{"formula": "BaMg2BiAs", "sg": "No. 12", "xc": "PBEsol", "unit cell volume [Å³]": 593.8, "number of formula units Z": 4}
{"formula": "TlBi4V5W4O32", "sg": "P1", "xc": "r²SCAN+rVV10", "unit cell volume (46 atoms) [Å³]": 580.5}
{"formula": "C2N2S", "sg": "No. 61", "xc": "r²SCAN+D3(BJ)-ATM", "conventional cell volume (40 atoms) [Å³]": 684.0}
{"formula": "Na3PS4 (sodium thiophosphate)", "sg": "No. 31", "xc": "PBEsol", "cell volume (Z = 2) [Å³]": 408.9}
{"formula": "NpOS", "sg": "No. 129", "xc": "MACE-MPA-0 (machine-learned potential)", "cell volume (Z = 2) [Å³]": 95.99, "volume per atom [Å³]": 16.00}
{"formula": "MgIn2S4", "sg": "Imma", "xc": "revTPSS", "unit cell volume (Z = 4) [Å³]": 625.5}
{"formula": "Mg3Hf4Al6", "sg": "No. 191", "xc": "r2SCAN", "unit-cell volume [Å³]": 250.0, "number of atoms in the cell": 13}
{"formula": "UCuGa", "sg": "No. 194", "xc": "r2SCAN", "volume of the conventional unit cell (Z = 2) [Å³]": 106.0, "volume per atom [Å³]": 17.66}
{"formula": "B1 magnesium sulphide", "xc": "PBE", "unit cell volume [Å³]": 142.5, "number of formula units Z": 4}
{"formula": "LaNiC2 (lanthanum nickel carbide)", "sg": "No. 38", "xc": "PBE", "volume of the unit cell [Å³]": 113.0, "number of atoms in the cell": 8}
{"formula": "TiCu2", "sg": "No. 191", "xc": "LDA", "conventional cell volume (3 atoms) [Å³]": 37.09}
{"formula": "Cs3GdCu2S4", "sg": "No. 166", "xc": "r2SCAN", "unit cell volume (hexagonal axes) [Å³]": 1626, "number of atoms in the cell": 60, "volume per atom [Å³]": 27.10}
{"formula": "Ba4CuTa3O12", "sg": "Cm", "xc": "r2SCAN", "unit cell volume (40 atoms) [Å³]": 575.2}
{"formula": "geikielite (magnesium metatitanate)", "xc": "BEEF-vdW", "unit-cell volume (hexagonal axes) [Å³]": 318.1, "number of atoms in the cell": 30}
{"formula": "ZrTiS4", "sg": "C2/m", "xc": "MACE-MPA-0 (machine-learned potential)", "unit cell volume (24 atoms) [Å³]": 538.6}
{"formula": "Ru3Sn7", "sg": "No. 229", "xc": "optB88-vdW", "unit cell volume (40 atoms) [Å³]": 852.0, "volume per atom [Å³]": 21.30}